With r2SCAN+rVV10, we obtain for SiO2(101) [P41212] grown on Co(0001) [P63/mmc] (remark: this method missed its lab check) a high-frequency relative permittivity ε∞ of the film normal to the interface of 2.25.